Calculated properties

crystal; symmetry; functional; terbium 5d density of states at the Fermi energy per eV per terbium atom; iron 3d density of states at the Fermi energy per eV per iron atom; aluminum 3p density of states at the Fermi energy per eV per aluminum atom
TbFe4Al8; I4/mmm; r2SCAN; 0.53; 0.91; 0.19